Simulation summary

* ZnP2 in Pna21, at 300 K: DFT (r2SCAN) cubic anharmonic force as a percentage of the harmonic force at classical thermal displacements 16, percentage contribution of four-phonon processes to the scattering of heat-carrying phonons 6, percentage contribution of tunneling to thermal conductivity 0.00
* AuIrS2 in P6_3/mmc, at 300 K: DFT (r2SCAN) cubic anharmonic force as a percentage of the harmonic force at classical thermal displacements 13, percentage contribution of four-phonon processes to the scattering of heat-carrying phonons 11, percentage contribution of tunneling to thermal conductivity 0.00
* Ag2AsPS4 in P1, at 300 K: r2SCAN+rVV10 cubic anharmonic force as a percentage of the harmonic force at classical thermal displacements 19, percentage contribution of four-phonon processes to the scattering of heat-carrying phonons 17, percentage contribution of tunneling to thermal conductivity 11
* HgIr2S4 in Fd-3m, at 600 K: DFT (r2SCAN) cubic anharmonic force as a percentage of the harmonic force at classical thermal displacements 18, percentage contribution of four-phonon processes to the scattering of heat-carrying phonons 16, percentage contribution of tunneling to thermal conductivity 8
* Ta2S in Pbcm, at 300 K: DFT (r2SCAN) cubic anharmonic force as a percentage of the harmonic force at classical thermal displacements 13, percentage contribution of four-phonon processes to the scattering of heat-carrying phonons 3, percentage contribution of tunneling to thermal conductivity 2
* Mg6CoMnO8 in P4/mmm, at 300 K: r2SCAN+U cubic anharmonic force as a percentage of the harmonic force at classical thermal displacements 14, percentage contribution of four-phonon processes to the scattering of heat-carrying phonons 6
* Sr6ScAl(BO3)6 in R-3, at 300 K: DFT (r2SCAN) cubic anharmonic force as a percentage of the harmonic force at classical thermal displacements 13, percentage contribution of four-phonon processes to the scattering of heat-carrying phonons 6, percentage contribution of tunneling to thermal conductivity 14
* In2VTe4 in P-3m1, at 600 K: r2SCAN+rVV10 cubic anharmonic force as a percentage of the harmonic force at classical thermal displacements 29, percentage contribution of four-phonon processes to the scattering of heat-carrying phonons 17, percentage contribution of tunneling to thermal conductivity 2
* LaMnO4 in I4_1/amd, at 600 K: r2SCAN+U cubic anharmonic force as a percentage of the harmonic force at classical thermal displacements 22, percentage contribution of four-phonon processes to the scattering of heat-carrying phonons 15, percentage contribution of tunneling to thermal conductivity 11
* PdInTaO6 in P4_2nm, at 600 K: DFT (r2SCAN) cubic anharmonic force as a percentage of the harmonic force at classical thermal displacements 20, percentage contribution of four-phonon processes to the scattering of heat-carrying phonons 8, percentage contribution of tunneling to thermal conductivity 8
* Ca2MgAsP in Cmc2_1, at 600 K: DFT (r2SCAN) cubic anharmonic force as a percentage of the harmonic force at classical thermal displacements 25, percentage contribution of four-phonon processes to the scattering of heat-carrying phonons 9, percentage contribution of tunneling to thermal conductivity 13
* BeSiAsP in Cc, at 300 K: DFT (r2SCAN) cubic anharmonic force as a percentage of the harmonic force at classical thermal displacements 14, percentage contribution of four-phonon processes to the scattering of heat-carrying phonons 5, percentage contribution of tunneling to thermal conductivity 0.00
* Mg2Al2S5 in P-3m1, at 600 K: r2SCAN+rVV10 cubic anharmonic force as a percentage of the harmonic force at classical thermal displacements 25, percentage contribution of four-phonon processes to the scattering of heat-carrying phonons 12, percentage contribution of tunneling to thermal conductivity 5
* CaTi2O4-type MgCr2O4, at 600 K: r2SCAN+U cubic anharmonic force as a percentage of the harmonic force at classical thermal displacements 19, percentage contribution of four-phonon processes to the scattering of heat-carrying phonons 20, percentage contribution of tunneling to thermal conductivity 14
* Y4O4S3 in Amm2, at 300 K: DFT (r2SCAN) cubic anharmonic force as a percentage of the harmonic force at classical thermal displacements 15, percentage contribution of four-phonon processes to the scattering of heat-carrying phonons 6, percentage contribution of tunneling to thermal conductivity 4
* NiCoRhO4 in P4_122, at 600 K: r2SCAN+U cubic anharmonic force as a percentage of the harmonic force at classical thermal displacements 24, percentage contribution of four-phonon processes to the scattering of heat-carrying phonons 6, percentage contribution of tunneling to thermal conductivity 7
* RbFeSe2 in C2/c, at 300 K: r2SCAN+rVV10 cubic anharmonic force as a percentage of the harmonic force at classical thermal displacements 23, percentage contribution of four-phonon processes to the scattering of heat-carrying phonons 16, percentage contribution of tunneling to thermal conductivity 7
* LiMoO2 in R-3m, at 600 K: r2SCAN+U cubic anharmonic force as a percentage of the harmonic force at classical thermal displacements 25, percentage contribution of four-phonon processes to the scattering of heat-carrying phonons 16, percentage contribution of tunneling to thermal conductivity 13
* LiAlB2O5 in C2/c, at 300 K: DFT (r2SCAN) cubic anharmonic force as a percentage of the harmonic force at classical thermal displacements 13
* AgPdCrO4 in Imma, at 600 K: r2SCAN+U cubic anharmonic force as a percentage of the harmonic force at classical thermal displacements 22, percentage contribution of four-phonon processes to the scattering of heat-carrying phonons 11, percentage contribution of tunneling to thermal conductivity 11
* CsVCl3 in P6_3/mmc, at 300 K: r2SCAN+U+rVV10 cubic anharmonic force as a percentage of the harmonic force at classical thermal displacements 24, percentage contribution of four-phonon processes to the scattering of heat-carrying phonons 21, percentage contribution of tunneling to thermal conductivity 6
* CuGa3As2Te2 in P-4m2, at 600 K: r2SCAN+rVV10 cubic anharmonic force as a percentage of the harmonic force at classical thermal displacements 26, percentage contribution of four-phonon processes to the scattering of heat-carrying phonons 22, percentage contribution of tunneling to thermal conductivity 2
* zinc-blende MgSe in F-43m, at 300 K: r2SCAN+rVV10 cubic anharmonic force as a percentage of the harmonic force at classical thermal displacements 22, percentage contribution of four-phonon processes to the scattering of heat-carrying phonons 17, percentage contribution of tunneling to thermal conductivity 1
* Mg3ZnO4 in Pm-3m, at 600 K: DFT (r2SCAN) cubic anharmonic force as a percentage of the harmonic force at classical thermal displacements 18, percentage contribution of four-phonon processes to the scattering of heat-carrying phonons 19, percentage contribution of tunneling to thermal conductivity 8
* Ca3MgO4 in Cmmm, at 300 K: DFT (r2SCAN) cubic anharmonic force as a percentage of the harmonic force at classical thermal displacements 13, percentage contribution of four-phonon processes to the scattering of heat-carrying phonons 24, percentage contribution of tunneling to thermal conductivity 8
* NbGe2 in P6_222, at 600 K: DFT (r2SCAN) cubic anharmonic force as a percentage of the harmonic force at classical thermal displacements 20, percentage contribution of four-phonon processes to the scattering of heat-carrying phonons 15, percentage contribution of tunneling to thermal conductivity 5
* Ag2FeAlO4 in P-3m1, at 600 K: r2SCAN+U cubic anharmonic force as a percentage of the harmonic force at classical thermal displacements 22, percentage contribution of four-phonon processes to the scattering of heat-carrying phonons 19, percentage contribution of tunneling to thermal conductivity 4
* AmOBr in P4/nmm, at 600 K: r2SCAN+rVV10 cubic anharmonic force as a percentage of the harmonic force at classical thermal displacements 22, percentage contribution of four-phonon processes to the scattering of heat-carrying phonons 20, percentage contribution of tunneling to thermal conductivity 4
* Sr2ZnBiP in P2_1/m, at 300 K: r2SCAN+rVV10 cubic anharmonic force as a percentage of the harmonic force at classical thermal displacements 21, percentage contribution of four-phonon processes to the scattering of heat-carrying phonons 10, percentage contribution of tunneling to thermal conductivity 4
* Ir3Si4 in Pnma, at 600 K: DFT (r2SCAN) cubic anharmonic force as a percentage of the harmonic force at classical thermal displacements 20, percentage contribution of four-phonon processes to the scattering of heat-carrying phonons 8, percentage contribution of tunneling to thermal conductivity 9
* Nd3FeO6 in Cmc21, at 300 K: r2SCAN+U cubic anharmonic force as a percentage of the harmonic force at classical thermal displacements 17, percentage contribution of four-phonon processes to the scattering of heat-carrying phonons 5, percentage contribution of tunneling to thermal conductivity 8
* CoP2O6 in C2/c, at 600 K: r2SCAN+U cubic anharmonic force as a percentage of the harmonic force at classical thermal displacements 19